Calculated properties

Crystal; Space group; System; Theory; Remark; Result; measured
hcp Co; P63/mmc; -; r²SCAN; -; "specific heat capacity at 300 K 0.418 J g⁻¹ K⁻¹; electronic heat capacity 0.6 J/(mol K)"; -
CoB; P-6m2, no. 187; -; PBEsol+DMFT; -; γ 3.000 mJ/(mol K²); CoB (Pnma): Sommerfeld coefficient 0.66 mJ/(mol K²)
Ru2Pt; R32, no. 155; -; PBEsol+DMFT; -; γ 10.590 mJ/(mol K²); -
arsenopyrite-type IrN2; -; -; r²SCAN; -; "S_vib(50 K) 1.2 J/(mol K); S_vib(100 K) 6.9 J/(mol K); S_vib(200 K) 21.6 J/(mol K); S_vib(298 K) 36.6 J/(mol K); S_vib(600 K) 75.3 J/(mol K); S_vib(1000 K) 110.1 J/(mol K)"; -
HfPdZnIn; F-43m, no. 216; -; r²SCAN; -; "energy above the hull (EAH) 65 meV/atom; atomization energy per atom 4.02 eV atom⁻¹; density of states at the Fermi energy 0.33 per eV per atom; unrenormalised electronic heat capacity coefficient 3.08 mJ/(mol K²); crystal density 11.04 g/cm³; spin-orbit-corrected formation energy per atom -0.431 eV atom⁻¹"; -
Rh2CoSn; I4/mmm, no. 139; -; r²SCAN; -; "CV,m at 50 K 27.6 J/(mol K); CV,m at 100 K 65.6 J/(mol K); CV,m at 200 K 89.2 J/(mol K); CV,m at 298 K 94.8 J/(mol K); CV,m at 600 K 98.4 J/(mol K); CV,m at 1000 K 99.2 J/(mol K)"; -
NbSn2S2Se4; C2/m, no. 12; -; PBEsol+DMFT; -; γ 5.211 mJ/(mol K²); -
MgTa2O6; P42/mnm; -; r²SCAN, harmonic, at constant volume; -; harmonic heat capacity CV at 298 K (r2SCAN) 166.5 J/(mol K); -
Mg2Ga6Al; Amm2, no. 38; -; r²SCAN; -; "energy above the hull (EAH) 145 meV/atom; atomization energy per atom 2.63 eV atom⁻¹; density of states at the Fermi energy 0.32 per eV per atom; unrenormalised electronic heat capacity coefficient 6.93 mJ/(mol K²); crystal density 5.00 g/cm³"; -
Cr4GeSiC2; P-6m2, no. 187; -; r²SCAN; -; "energy above the hull (EAH) 45 meV/atom; atomization energy per atom 4.77 eV atom⁻¹; density of states at the Fermi energy 0.62 per eV per atom; unrenormalised electronic heat capacity coefficient 11.76 mJ/(mol K²); crystal density 6.11 g/cm³"; -
Sc6GaAl2; P42/mnm; -; r²SCAN; -; "energy above the hull (EAH) 65 meV/atom; atomization energy per atom 4.17 eV atom⁻¹; density of states at the Fermi energy 0.71 per eV per atom; unrenormalised electronic heat capacity coefficient 15.03 mJ/(mol K²); crystal density 3.42 g/cm³"; -
VRu; -; film with its surfaces parallel to the (110) planes, thickness ≈ 8 Å, Mn substituted for the outermost Ru; PBEsol+DMFT; -; γ 6.388 mJ/(mol K²); -
Y2ReB6; Pbam, no. 55; -; r²SCAN; -; "energy above the hull (EAH) 0.0 meV/atom; atomization energy per atom 6.56 eV atom⁻¹; density of states at the Fermi energy 0.19 per eV per atom; unrenormalised electronic heat capacity coefficient 3.96 mJ/(mol K²); crystal density 7.30 g/cm³; spin-orbit-corrected formation energy per atom -0.670 eV atom⁻¹"; -
3R-AgGaO2; -; -; a learned potential, quasi-harmonic to first order, at constant pressure, without any electrons' part, on a structure that the potential relaxed and DFT didn't; -; heat capacity at constant pressure at 300 K by a learned potential 79.2 J/(mol K); -
CuAuGe; P4/nmm, no. 129; -; r²SCAN; -; "energy above the hull (EAH) 113 meV/atom; atomization energy per atom 3.66 eV atom⁻¹; density of states at the Fermi energy 0.34 per eV per atom; unrenormalised electronic heat capacity coefficient 2.40 mJ/(mol K²); crystal density 11.55 g/cm³; spin-orbit-corrected formation energy per atom 0.069 eV atom⁻¹"; -
nevskite (BiSe); P-3m1; -; r²SCAN+rVV10; -; "density at 300 K 7.84 g/cm³; bulk modulus K0 in the static approximation 32 GPa; bulk modulus (0 K) 31 GPa; bulk modulus (300 K) 27 GPa; heat capacity at constant pressure (T = 300 K) 49.8 J/(mol K); specific heat capacity at 300 K 0.173 J g⁻¹ K⁻¹"; density 8.4 g/cm³ (hexagonal), heat capacity 55.5 J/(mol K) (298.15 K)
TaNb4CN4; I4mm; -; PBEsol+DMFT; -; γ 10.04 mJ/(mol K²); -
CaCo2SiP; Fmm2, no. 42; -; PBEsol+DMFT; -; γ 10.755 mJ/(mol K²); -
Y3AuC2; P63/mmc, no. 194; -; r²SCAN; -; "energy above the hull (EAH) 72 meV/atom; atomization energy per atom 5.72 eV atom⁻¹; density of states at the Fermi energy 0.08 per eV per atom; unrenormalised electronic heat capacity coefficient 1.08 mJ/(mol K²); crystal density 6.96 g/cm³; spin-orbit-corrected formation energy per atom -0.542 eV atom⁻¹"; -
B2 DyMg; -; -; r²SCAN; -; "energy above the hull (EAH) 0.0 meV/atom; density of states at the Fermi energy 1.28 per eV per atom; unrenormalised electronic heat capacity coefficient 6.06 mJ/(mol K²); crystal density 5.70 g/cm³"; -
amorphous La53Zr40Ge7 oxide; -; -; r²SCAN+rVV10; a learned potential made the glass; "vibrational entropy at 300 K 2.73 k_B per atom; zero-point energy 58.9 meV/atom"; -
RhPdZnAl; P4mm, no. 99; -; r²SCAN; -; "energy above the hull (EAH) 54 meV/atom; atomization energy per atom 4.48 eV atom⁻¹; density of states at the Fermi energy 0.28 per eV per atom; unrenormalised electronic heat capacity coefficient 2.60 mJ/(mol K²); crystal density 9.21 g/cm³"; -
Y4NiTe3; Cmmm, no. 65; -; r²SCAN+rVV10; -; "energy above the hull (EAH) 69 meV/atom; atomization energy per atom 4.97 eV atom⁻¹; density of states at the Fermi energy 0.47 per eV per atom; unrenormalised electronic heat capacity coefficient 8.88 mJ/(mol K²); crystal density 5.98 g/cm³; spin-orbit-corrected formation energy per atom -1.241 eV atom⁻¹"; -
SrNiCuGe2; I-4m2, no. 119; -; r²SCAN; -; "energy above the hull (EAH) 24 meV/atom; atomization energy per atom 4.06 eV atom⁻¹; density of states at the Fermi energy 0.53 per eV per atom; unrenormalised electronic heat capacity coefficient 6.25 mJ/(mol K²); crystal density 6.54 g/cm³"; -